Computed values

rhombohedral Cr2S3; r2SCAN meta-GGA; high-frequency edge of the phonon DOS: 387 1/cm; highest longitudinal-optic mode frequency at the Brillouin zone centre: 377 1/cm; average phonon frequency ⟨ω⟩: 255 1/cm; equivalent Debye temperature for the first phonon frequency moment: 490 K; widest phononic band gap: 11 1/cm; E_ZPE: 47.5 meV/atom
orthorhombic LiBr·H2O (space group Cmcm); r2SCAN meta-GGA; high-frequency edge of the phonon DOS: 3577 1/cm; highest longitudinal-optic mode frequency at the Brillouin zone centre: 3577 1/cm; average phonon frequency ⟨ω⟩: 808 1/cm; equivalent Debye temperature for the first phonon frequency moment: 1551 K; widest phononic band gap: 1819 1/cm; E_ZPE: 150.3 meV/atom
tetragonal Cs3 I5 Mn1 (space group I4/mcm); r2SCAN+U+rVV10; high-frequency edge of the phonon DOS: 212 1/cm; highest longitudinal-optic mode frequency at the Brillouin zone centre: 212 1/cm; average phonon frequency ⟨ω⟩: 68 1/cm; equivalent Debye temperature for the first phonon frequency moment: 130 K; widest phononic band gap: 66 1/cm; E_ZPE: 12.7 meV/atom
CaCdGe (space group P-62m); r2SCAN meta-GGA (remark: may be too low, without LO-TO splitting); high-frequency edge of the phonon DOS: 217 1/cm
skutterudite CoAs3 (space group Im-3); r2SCAN meta-GGA (remark: may be too low, without LO-TO splitting); high-frequency edge of the phonon DOS: 327 1/cm
hexagonal Ba1 Ge1 O9 Si3 (space group P-6c2); r2SCAN meta-GGA; high-frequency edge of the phonon DOS: 1150 1/cm; average phonon frequency ⟨ω⟩: 492 1/cm; equivalent Debye temperature for the first phonon frequency moment: 944 K; widest phononic band gap: 134 1/cm; E_ZPE: 91.6 meV/atom; specific heat capacity at constant volume c_V (T = 298 K): 0.514 J/(g K)
monoclinic Ag2 Hg1 Se3 Sn1 Te1 (space group Cm); r2SCAN+rVV10 (remark: may be too low, without LO-TO splitting); high-frequency edge of the phonon DOS: 233 1/cm
orthorhombic Ba1 O5 Ru1 Sr2 (space group Immm); r2SCAN meta-GGA (remark: has imaginary modes; may be too low, without LO-TO splitting); high-frequency edge of the phonon DOS: 678 1/cm
rhombohedral F6 Ni1 Ti1 (space group R-3); r2SCAN+U; high-frequency edge of the phonon DOS: 726 1/cm; highest longitudinal-optic mode frequency at the Brillouin zone centre: 726 1/cm; average phonon frequency ⟨ω⟩: 306 1/cm; equivalent Debye temperature for the first phonon frequency moment: 588 K; widest phononic band gap: 94 1/cm; E_ZPE: 57.0 meV/atom
K2LiInAs2 (space group Cmce); r2SCAN+rVV10; high-frequency edge of the phonon DOS: 326 1/cm; average phonon frequency ⟨ω⟩: 150 1/cm; equivalent Debye temperature for the first phonon frequency moment: 288 K; widest phononic band gap: 48 1/cm; E_ZPE: 27.9 meV/atom; specific heat capacity at constant volume c_V (T = 298 K): 0.406 J/(g K)
orthorhombic S1 Sc2 Se2 (space group Immm); r2SCAN meta-GGA; high-frequency edge of the phonon DOS: 369 1/cm; highest longitudinal-optic mode frequency at the Brillouin zone centre: 369 1/cm; average phonon frequency ⟨ω⟩: 181 1/cm; equivalent Debye temperature for the first phonon frequency moment: 347 K; widest phononic band gap: 0 1/cm; E_ZPE: 33.6 meV/atom
tetragonal Au1 Cu1 In2 Te4 (space group I-42m); r2SCAN+rVV10 (remark: may be too low, without LO-TO splitting); high-frequency edge of the phonon DOS: 190 1/cm
Cu2CdSnSeS3 (space group Cm); r2SCAN meta-GGA (remark: may be too low, without LO-TO splitting); high-frequency edge of the phonon DOS: 343 1/cm
monoclinic ordered Mg0.5Zn0.5GeO3 (space group C2/c); r2SCAN meta-GGA; high-frequency edge of the phonon DOS: 890 1/cm; highest longitudinal-optic mode frequency at the Brillouin zone centre: 879 1/cm; average phonon frequency ⟨ω⟩: 399 1/cm; equivalent Debye temperature for the first phonon frequency moment: 765 K; widest phononic band gap: 112 1/cm; E_ZPE: 74.2 meV/atom
tetragonal Al1 O16 Rh3 Sr8 (space group I-42m); r2SCAN meta-GGA (remark: has imaginary modes; may be too low, without LO-TO splitting); high-frequency edge of the phonon DOS: 754 1/cm
PdBe5 (space group F-43m); r2SCAN meta-GGA; high-frequency edge of the phonon DOS: 872 1/cm; average phonon frequency ⟨ω⟩: 446 1/cm; equivalent Debye temperature for the first phonon frequency moment: 856 K; widest phononic band gap: 98 1/cm; E_ZPE: 83.0 meV/atom; specific heat capacity at constant volume c_V (T = 298 K): 0.674 J/(g K)
orthorhombic Na2 S2 Zn1 (space group Ibam); r2SCAN meta-GGA; high-frequency edge of the phonon DOS: 335 1/cm; highest longitudinal-optic mode frequency at the Brillouin zone centre: 333 1/cm; average phonon frequency ⟨ω⟩: 172 1/cm; equivalent Debye temperature for the first phonon frequency moment: 329 K; widest phononic band gap: 0 1/cm; E_ZPE: 31.9 meV/atom
tetragonal ordered Sn0.25Ge0.5Si0.25 (space group I-42d); r2SCAN meta-GGA; high-frequency edge of the phonon DOS: 392 1/cm; average phonon frequency ⟨ω⟩: 206 1/cm; equivalent Debye temperature for the first phonon frequency moment: 395 K; widest phononic band gap: 114 1/cm; E_ZPE: 38.3 meV/atom; specific heat capacity at constant volume c_V (T = 298 K): 0.309 J/(g K)
monoclinic N2 Ra1 (space group C2/c); r2SCAN meta-GGA; high-frequency edge of the phonon DOS: 1538 1/cm; average phonon frequency ⟨ω⟩: 332 1/cm; equivalent Debye temperature for the first phonon frequency moment: 637 K; widest phononic band gap: 1024 1/cm; E_ZPE: 61.8 meV/atom; specific heat capacity at constant volume c_V (T = 298 K): 0.241 J/(g K)
trigonal Cu2 Mg2 P4 Sr3 (space group P-3m1); r2SCAN meta-GGA; high-frequency edge of the phonon DOS: 374 1/cm; highest longitudinal-optic mode frequency at the Brillouin zone centre: 370 1/cm; average phonon frequency ⟨ω⟩: 191 1/cm; equivalent Debye temperature for the first phonon frequency moment: 367 K; widest phononic band gap: 0 1/cm; E_ZPE: 35.5 meV/atom
triclinic Ir1 O9 P3 (space group P-1); r2SCAN meta-GGA; high-frequency edge of the phonon DOS: 1286 1/cm; average phonon frequency ⟨ω⟩: 544 1/cm; equivalent Debye temperature for the first phonon frequency moment: 1043 K; widest phononic band gap: 126 1/cm; E_ZPE: 101.1 meV/atom; specific heat capacity at constant volume c_V (T = 298 K): 0.460 J/(g K)
MgNiSiO4 (space group Pnma); r2SCAN+U; high-frequency edge of the phonon DOS: 1057 1/cm; highest longitudinal-optic mode frequency at the Brillouin zone centre: 1057 1/cm; average phonon frequency ⟨ω⟩: 453 1/cm; equivalent Debye temperature for the first phonon frequency moment: 869 K; widest phononic band gap: 185 1/cm; E_ZPE: 84.2 meV/atom
hexagonal Mg17 Sr2 (space group P6_3/mmc); r2SCAN meta-GGA; high-frequency edge of the phonon DOS: 316 1/cm; average phonon frequency ⟨ω⟩: 168 1/cm; equivalent Debye temperature for the first phonon frequency moment: 322 K; widest phononic band gap: 0 1/cm; E_ZPE: 31.2 meV/atom; specific heat capacity at constant volume c_V (T = 298 K): 0.758 J/(g K)